Calculated properties

With r2SCAN, we obtain for Gd₃B₂O₆F₃ (C2/c) a magnetisation of 0.50 T. Calculations on ScY₃Na₄S₈ (R-3m) with r2SCAN yield a volume of 22 Å³ per atom. Calculations on NpZnRbTe₃ (Cmcm) with r2SCAN+rVV10 yield a mean Bader basin volume (Rb) of 29.3 Å³, a mean Bader basin volume (Zn) of 16.8 Å³, a mean Bader basin volume (Np) of 23.3 Å³ and a mean Bader basin volume (Te) of 47.0 Å³. Calculations on La₃PSe₂ (Immm) with HSE06 yield a calculated band gap of 0.0 eV.